First-principles data

revTPSS gives Al<sub>7</sub>P<sub>4</sub>Sb<sub>3</sub> (space group R3, rhombohedral) a cell volume (hexagonal axes) of 1005 Å³, a number of atoms in the cell of 42 and a volume per atom of 23.94 Å³.
optB88-vdW predicts that Ti2CuAg3 (space group P-6m2) has a unit cell volume (6 atoms) of 97.37 Å³.